We ran r²SCAN on Re2ScSi2 (Pmmn, #59) and found that its conventional cell volume is 161.0 Å³, its number of atoms in the cell is 10 and its volume per atom is 16.10 Å³.

We ran PBE on AlScLu2O6 (P4/mmm, #123) and found that its conventional cell volume (Z = 1) is 114.2 Å³.

We ran SevenNet-0 (machine-learned potential) on Al3CuCo2 (Cmmm, #65) and found that its conventional cell volume is 146.2 Å³ and its number of atoms in the cell is 12.

We ran PBEsol on AlTiBr6 (R-3, #148) and found that its conventional cell volume (hexagonal axes) is 602.5 Å³ and its number of atoms in the cell is 24.

When Li2CaSiO4 (Pmc21) is calculated with r²SCAN, the conventional cell volume (32 atoms) is 335.0 Å³.

When UOS (P4/nmm, #129) is calculated with r²SCAN, the conventional cell volume (Z = 2) is 100.1 Å³.

When Tl4TbNa3 (R3m, #160) is calculated with r²SCAN, the conventional cell volume (hexagonal axes, Z = 3) is 650.9 Å³ and the volume per atom is 27.12 Å³.

When SnPO3Cl3 (P-1) is calculated with r²SCAN, the conventional cell volume (32 atoms) is 873.9 Å³.

We ran r²SCAN+rVV10 on ZrTe5 (Cmcm, #63) and found that its conventional cell volume (24 atoms) is 813.6 Å³.

When B2 AuZn (Pm-3m) is calculated with PBE, the conventional cell volume (2 atoms) is 32.43 Å³.

We ran r²SCAN+U on FeCoF6 (P21/c, #14) and found that its conventional cell volume (Z = 2) is 198.6 Å³.

When CeSb (Fm-3m) is calculated with SevenNet-0 (machine-learned potential), the conventional cell volume (8 atoms) is 258.9 Å³.

We ran HSEsol on MgCs2Br4 (P21/c, #14) and found that its conventional cell volume (28 atoms) is 1093 Å³.

We ran PBE+D3 on rocksalt EuS (Fm-3m, #225) and found that its conventional cell volume (8 atoms) is 191.4 Å³.

We ran PBE on HfTiO4 (I41/amd) (remark: doubtful) and found that its conventional cell volume (24 atoms) is 295.9 Å³ and its volume per atom is 12.33 Å³.

We ran HSE06 on Mg3BN3 (P63/mmc) and found that its conventional cell volume is 173.2 Å³ and its number of formula units Z is 2.

When RuTi2Si2 (C2/m, #12) is calculated with r²SCAN, the conventional cell volume (10 atoms) is 146.6 Å³.

We ran MACE-MPA-0 (machine-learned potential) on WSO6 (P4/mmm, #123) and found that its conventional cell volume is 94.02 Å³ and its number of atoms in the cell is 8.

When ZnCuMg2 (Fm-3m, #225) is calculated with r²SCAN, the conventional cell volume is 258.6 Å³, the number of formula units Z is 4 and the volume per atom is 16.16 Å³.

We ran r²SCAN on CrAu3 (Pm-3m) and found that its conventional cell volume (4 atoms) is 68.37 Å³.

We ran PBEsol on L12 Mn3Ge (Pm-3m) and found that its conventional cell volume (4 atoms) is 46.34 Å³.

We ran PBEsol on TiNi4GeO8 (F-43m, #216) (remark: not the ground state) and found that its conventional cell volume (Z = 4) is 558.0 Å³.

When Cr2NiO7 (P21, #4) is calculated with r²SCAN+U, the conventional cell volume is 299.0 Å³ and the number of formula units Z is 2.

When Sr2WO4S (P-1) is calculated with r²SCAN, the conventional cell volume (80 atoms) is 1474 Å³.